Computed values

We ran DFT-PBEsol on CrW3 (space group No. 225) and found that its polycrystalline Poisson's ratio ν (Hill average) is 0.298, its polycrystalline P-wave velocity is 5.401 km/s, its shear sound speed (polycrystalline) is 2.896 km/s and its elastic Debye temperature θ_D is 393.5 K. When Sr2AlNbO6 (space group Fm-3m) is calculated with DFT (r2SCAN), the polycrystalline Poisson's ratio ν (Hill average) is 0.239, the polycrystalline P-wave velocity is 7.891 km/s, the shear sound speed (polycrystalline) is 4.623 km/s and the elastic Debye temperature θ_D is 670.0 K.